PuLa$_2$Li$_3$Se$_6$ (space group C2/m)
functional: r²SCAN+rVV10
unit cell volume: 602.2 Å³
number of formula units Z: 2
volume per atom: 25.09 Å³

Ag$_5$Ti (space group P4/mmm)
functional: GGA-PBEsol
unit cell volume: 99.59 Å³
number of atoms in the cell: 6

NbLuO$_4$ (space group P-4m2)
functional: GGA-PBE
unit cell volume (6 atoms): 68.87 Å³

β-SeO$_2$
functional: SCAN+rVV10
unit cell volume (12 atoms): 166.3 Å³
volume per atom: 13.86 Å³

Al$_2$Ir$_3$Mn (space group P-3m1)
functional: r2SCAN meta-GGA
unit cell volume: 81.64 Å³
number of atoms in the cell: 6

NiN$_2$O$_6$ (space group P-1)
functional: r²SCAN+U+rVV10
unit cell volume (Z = 4): 424.8 Å³
volume per atom: 11.80 Å³

NbNpO$_4$ (space group C2/c)
functional: r2SCAN meta-GGA
unit cell volume (24 atoms): 319.4 Å³
volume per atom: 13.31 Å³

Pt
functional: r2SCAN meta-GGA
unit cell volume: 61.31 Å³
number of atoms in the cell: 4

Al$_9$Pt$_3$Ir$_3$W$_2$Mo$_7$ (space group P1)
functional: GGA-PBEsol
unit cell volume (Z = 1): 357.9 Å³

PbSn$_4$ (space group I4/m)
functional: PBEsol+D3(BJ)
unit cell volume (Z = 2): 260.4 Å³

UNa$_2$O$_4$ (space group I4/mmm)
functional: GGA-PBEsol
unit cell volume: 218.2 Å³
number of atoms in the cell: 14

AlIn$_2$NiO$_6$ (space group R3)
functional: GGA-PBEsol
unit cell volume (hexagonal axes): 310.2 Å³
number of formula units Z: 3